PBEsol predicts that H2CdTiO4 (Pm) has a conventional cell volume of 75.52 Å³, a number of formula units Z of 1 and a volume per atom of 9.440 Å³.
PET-OMAD-S (machine-learned potential) gives orthorhombic zinc tin nitride (Pna21) a conventional cell volume of 214.5 Å³, a number of atoms in the cell of 16 and a volume per atom of 13.41 Å³.
PBEsol gives NbNiSi (P63mc) a conventional cell volume of 81.10 Å³ and a number of formula units Z of 2.
r2SCAN predicts that MgMn2P2 (I4/mmm) has a conventional cell volume (10 atoms) of 135.3 Å³.
PBEsol predicts that CdPtF6 (R-3) has a conventional cell volume (hexagonal axes, Z = 3) of 335.9 Å³.
r2SCAN gives PtIn6Ge2O9 (Fm-3m) a conventional cell volume (72 atoms) of 1032 Å³.
r²SCAN+U predicts that Na4MnO4 (P-1) has a conventional cell volume (Z = 2) of 239.0 Å³.
MACE-MPA-0 (machine-learned potential) predicts that Ag3Pd (Pm-3m) has a conventional cell volume of 68.96 Å³, a number of formula units Z of 1 and a volume per atom of 17.24 Å³.
PET-MAD-S 1.6 (machine-learned potential) gives NbPd2 (Immm) a conventional cell volume of 93.83 Å³, a number of formula units Z of 2 and a volume per atom of 15.64 Å³.
PBE gives NiCuSbAs (P3m1) a conventional cell volume of 70.12 Å³ and a number of atoms in the cell of 4.
r2SCAN gives BaTeSe2 (P4mm) a conventional cell volume (Z = 1) of 127.5 Å³.
BLYP gives calcite-type strontium carbonate a conventional cell volume (hexagonal axes, Z = 6) of 457.2 Å³.
PBEsol predicts that CsKNH5 (Cm) has a conventional cell volume of 276.7 Å³ and a number of atoms in the cell of 16.
revPBE gives LiSr3SbO6 (R-3c) a conventional cell volume (hexagonal axes) of 984.7 Å³, a number of formula units Z of 6 and a volume per atom of 14.92 Å³.
r2SCAN predicts that ScZrAl (I4mm) has a conventional cell volume (Z = 2) of 125.9 Å³.
r2SCAN predicts that Sn7C (Pm) has a conventional cell volume (Z = 1) of 237.2 Å³ and a volume per atom of 29.65 Å³.
r2SCAN gives FeCo2AlC (P4/mmm) a conventional cell volume (Z = 1) of 52.64 Å³.
r²SCAN-L predicts that gallium tribromide (P21/c) has a conventional cell volume (Z = 4) of 551.5 Å³ and a volume per atom of 34.47 Å³.
r²SCAN+D3(BJ) predicts that MgV2I6 (C2/m) has a conventional cell volume of 593.4 Å³, a number of formula units Z of 2 and a volume per atom of 32.97 Å³.
HSE06 gives ordered Zr0.5Ti0.5VSi (P4mm) a conventional cell volume of 91.24 Å³ and a number of atoms in the cell of 6.
r2SCAN gives Y2HfO5 (P-1) a conventional cell volume of 665.3 Å³ and a number of formula units Z of 6.
r2SCAN gives Ru5Sn2Si (I4/mmm) (remark: doubtful: it relaxed to a cell whose proportions differ from the given one's by over 8%) a conventional cell volume (Z = 2) of 240.0 Å³ and a volume per atom of 15.00 Å³.
SevenNet-l3i5 (machine-learned potential) gives RbMg4Bi3 (P4/mmm) a conventional cell volume of 269.2 Å³, a number of formula units Z of 1 and a volume per atom of 33.65 Å³.
PBE predicts that TaSbS5 (I4mm) (remark: doubtful) has a conventional cell volume (14 atoms) of 524.3 Å³.